Compound  Space group  System  observed  Theory  Remark  Result
layered antiperovskite Li7O2Br3  I4/mmm  -  -  HSE06+BSE  -  binding energy of the lowest zero-momentum exciton 0.605 eV; E_opt (first bright exciton) 5.658 eV; refractive index at 589 nm including excitonic effects 2.008
CsZn2BO3Cl2  No. 155  ε_biax = -1.5% in the (0001) plane  -  G0W0+BSE  -  binding energy of the lowest zero-momentum exciton 1.057 eV; E_opt (first bright exciton) 6.153 eV; refractive index at 589 nm including excitonic effects 1.603
C2ClNO  No. 2  1.5 GPa  -  HSE06+BSE  -  binding energy of the lowest zero-momentum exciton 3.515 eV; E_opt (first bright exciton) 3.676 eV
Rb2SCl6  No. 225  -  -  HSE06+BSE  -  binding energy of the lowest zero-momentum exciton 1.033 eV; E_opt (first bright exciton) 2.111 eV
Rb2MgIBr3  No. 71  4.5 GPa  -  G0W0+BSE  -  binding energy of the lowest zero-momentum exciton 0.810 eV; E_opt (first bright exciton) 5.951 eV; refractive index at 589 nm including excitonic effects 1.851
Cs2ZrBr5I  I4mm  -  -  G0W0+BSE  -  binding energy of the lowest zero-momentum exciton 1.439 eV; E_opt (first bright exciton) 3.299 eV; refractive index at 589 nm including excitonic effects 1.904
CaB2F8  No. 164  ε_biax = +0.8% in the (0001) plane  unstrained CaB2F8 (Pbca): refractive index 1.36 (single crystal, at 589 nm, middle principal value)  HSE06+BSE  -  binding energy of the lowest zero-momentum exciton 1.914 eV; E_opt (first bright exciton) 8.666 eV; refractive index at 589 nm including excitonic effects 1.412
lanthanum lutetium oxide (LaLuO3)  No. 62  +2% strain applied along the [100] axis  -  HSE06+BSE  doubtful  binding energy of the lowest zero-momentum exciton 0.534 eV; E_opt (first bright exciton) 5.717 eV; refractive index at 589 nm including excitonic effects 2.089
CaInCl3  No. 63  -  -  G0W0+BSE  -  binding energy of the lowest zero-momentum exciton 0.809 eV; E_opt (first bright exciton) 4.990 eV; refractive index at 589 nm including excitonic effects 1.987
C2H6Zn  No. 14  -  -  HSE06+BSE  -  binding energy of the lowest zero-momentum exciton 1.377 eV; E_opt (first bright exciton) 4.615 eV; refractive index at 589 nm including excitonic effects 1.850
alpha-sodium carbonate  -  ε_biax = -1% in the (0001) plane  unstrained Na2CO3 (phase not stated): refractive index 1.535 (single listed value)  G0W0+BSE  -  binding energy of the lowest zero-momentum exciton 1.883 eV; refractive index at 589 nm including excitonic effects 1.562
Na2MgTiSe4  No. 82  1 GPa  -  HSE06+BSE  -  binding energy of the lowest zero-momentum exciton 1.114 eV; E_opt (first bright exciton) 2.253 eV
cubic calcium fluoride  -  -1% strain applied along the [111] axis  unstrained CaF2 (Fm-3m): exciton binding energy 1 eV (single crystal, from exciton peak to conduction band bottom, spectra accuracy about 0.6 eV, X-ray emission/quantum yield spectra), refractive index 1.4 (approximate)  HSE06+BSE  -  binding energy of the lowest zero-momentum exciton 1.322 eV; E_opt (first bright exciton) 8.290 eV; refractive index at 589 nm including excitonic effects 1.571
In2S3  Cm  sheet, 1 layer  -  HSE06+BSE  -  binding energy of the lowest zero-momentum exciton 0.710 eV
Ag2VPO6  No. 12  -  -  HSE06+BSE  -  binding energy of the lowest zero-momentum exciton 0.856 eV; E_opt (first bright exciton) 2.777 eV
C3H5AuClN  No. 11  2 GPa  -  G0W0+BSE  -  binding energy of the lowest zero-momentum exciton 1.187 eV; E_opt (first bright exciton) 4.415 eV; refractive index at 589 nm including excitonic effects 1.929
K2NaHfOF5  No. 107  -  -  HSE06+BSE  -  binding energy of the lowest zero-momentum exciton 2.288 eV; E_opt (first bright exciton) 5.167 eV; refractive index at 589 nm including excitonic effects 1.556
KLu2NbO6  R3  -  -  HSE06+BSE  doubtful  binding energy of the lowest zero-momentum exciton 1.166 eV; E_opt (first bright exciton) 4.431 eV; refractive index at 589 nm including excitonic effects 2.106
orthorhombic barium titanate  -  +4.5% shear deformation between [010] and [100]  unstrained BaTiO3 (orthorhombic, Amm2): refractive index 2.395 (at 589 nm, least principal value)  HSE06+BSE  -  binding energy of the lowest zero-momentum exciton 0.434 eV; E_opt (first bright exciton) 3.821 eV; refractive index at 589 nm including excitonic effects 2.381
strontium peroxide (SrO2)  No. 15  -  -  HSE06+BSE  -  binding energy of the lowest zero-momentum exciton 2.423 eV; E_opt (first bright exciton) 4.651 eV; refractive index at 589 nm including excitonic effects 1.872
C3H12GaN  R3m  at 8 GPa  -  HSE06+BSE  -  binding energy of the lowest zero-momentum exciton 1.263 eV; E_opt (first bright exciton) 5.632 eV; refractive index at 589 nm including excitonic effects 1.914
ZnCdCl4  No. 17  -  -  HSE06+BSE  -  binding energy of the lowest zero-momentum exciton 0.795 eV; E_opt (first bright exciton) 4.174 eV; refractive index at 589 nm including excitonic effects 1.875
Ba3B2Ti3O12  P-62m  -  -  HSE06+BSE  -  binding energy of the lowest zero-momentum exciton 0.706 eV; E_opt (first bright exciton) 3.575 eV; refractive index at 589 nm including excitonic effects 2.235
Cs2SrTe2O8  No. 166  -  -  HSE06+BSE  -  binding energy of the lowest zero-momentum exciton 1.765 eV; E_opt (first bright exciton) 3.800 eV; refractive index at 589 nm including excitonic effects 1.817